Calculated properties

Within r²SCAN, Rh$_2$IrZn$_8$ (space group Immm) is found to have a formation energy of -0.31 eV per atom.
Within r²SCAN, Sc2MgRh5Si2 (space group P4/mbm) is found to have a formation energy of -0.98 eV per atom.
Within OFR2, Ca2MgSbAs (space group Cmc21) is found to have a formation energy of -1.05 eV per atom.
ScSbTe$_3$ (space group R3m) was studied in r²SCAN, where its formation energy equals -0.77 eV per atom.
BiRhRuO$_6$ (space group P312) was studied in r²SCAN, where its formation energy equals -1.08 eV per atom.
Within r2SCAN+U, Cr$_2$(OH)$_3$Cl$_3$ (space group Fdd2) is found to have a formation energy of -1.47 eV per atom.
MgCd$_2$O$_3$ (space group Cmc2$_1$) was studied in r²SCAN, where its formation energy equals -1.74 eV per atom.
tetragonal TlInTe$_2$ was studied in HSEsol, where its formation energy equals -0.44 eV per atom.
Zr$_6$ZnAg (space group Pm$\bar{3}$) was studied in GGA-PBEsol, where its formation energy equals -0.11 eV per atom.
Ba$_5$Ho$_8$Mn$_4$O$_{21}$ (space group I4/m) was studied in r2SCAN+U, where its formation energy equals -3.32 eV per atom.
Within r²SCAN, Rb2NaSmF6 (space group Fm-3m) is found to have a formation energy of -3.53 eV per atom.
Y2MgCoO6 (space group R-3) was studied in r2SCAN+U, where its formation energy equals -2.86 eV per atom.
Within LDA, NaSn2As2 (space group R-3m) is found to have a formation energy of -0.25 eV per atom.
TlSe-type In$_{0.5}$Ga$_{0.5}$Se was studied in GGA-PBEsol, where its formation energy equals -0.47 eV per atom.
Within r2SCAN+rVV10, Cs$_4$RhO$_4$ (space group I4/m) is found to have a formation energy of -1.33 eV per atom.
Within SCAN, ThCr2Si2-type BaPd$_2$As$_2$ is found to have a formation energy of -0.85 eV per atom.
Sn$_3$(P$_2$O$_7$)$_2$ (space group P$\bar{1}$) was studied in r2SCAN+rVV10, where its formation energy equals -2.14 eV per atom.
Within r2SCAN+rVV10, Ba$_3$Au$_2$Bi$_2$ (space group C2/m) is found to have a formation energy of -0.92 eV per atom.
Zn2Ti3O8 (space group P4332) was studied in r²SCAN, where its formation energy equals -2.82 eV per atom.
TiRh$_2$ (space group Cmmm) was studied in rSCAN (remark: doubtful: it includes the strain energy of another functional's geometry), where its formation energy equals -0.76 eV per atom.
Within r²SCAN, Mg$_2$Cu$_3$Al$_2$ (space group R$\bar{3}$m) is found to have a formation energy of -0.16 eV per atom.
Ti$_5$Mo (space group Cmmm) was studied in HSE06, where its formation energy equals -0.01 eV per atom.
Within r2SCAN-L, MgTaPt$_2$ (space group Pmm2) is found to have a formation energy of -0.69 eV per atom.
Within r2SCAN+U, CaNiF$_4$ (space group C2/c) is found to have a formation energy of -3.21 eV per atom.